[DFT-r2SCAN] Ga2TaBiO8 (Cmmm), on the lattice of Ga2TaSbO8: wavenumber of the lowest-lying optical phonon at the Brillouin zone centre (negative if imaginary) = 37.15 cm-1
[DFT-HSE06] intermetallic MgScZr2, (110) thin film, ~9 Å thick, outermost Mg replaced by Cd: DOS within ~0.2 eV of EF = 1.021 states/eV per atom